{"formula": "Ce4N2S3", "sg": "C2/m", "xc": "r2SCAN meta-GGA", "net magnetic moment [μB/formula unit]": 3.85}
{"formula": "stannous sulfate", "sg": "P21/m", "xc": "r2SCAN meta-GGA", "net magnetic moment per formula unit [μB]": 0.00}
{"formula": "potassium metaphosphate", "sg": "P213", "xc": "BEEF-vdW", "net magnetic moment per formula unit [μB]": 0.00}
{"formula": "Ac2HgPuO8", "sg": "P2/m", "xc": "r2SCAN meta-GGA", "magnetic moment [μB/formula unit]": 0.00}
{"formula": "orthorhombic lithium magnesium nitride", "xc": "HSE06 hybrid DFT", "magnetic moment [μB/formula unit]": 0.00}
{"formula": "Ag2MnTeO6", "sg": "P-31c", "xc": "DFT (PBE)", "magnetic moment per formula unit [μB]": 0.00}
{"formula": "TbMgNi2Sb2", "sg": "R3m", "xc": "r2SCAN meta-GGA", "remark": "4f moments left out", "total spin moment [μB per formula unit]": 0.00}
{"formula": "TlY3O6", "sg": "R-3", "xc": "r2SCAN meta-GGA", "total magnetic moment [μB per formula unit]": 0.00}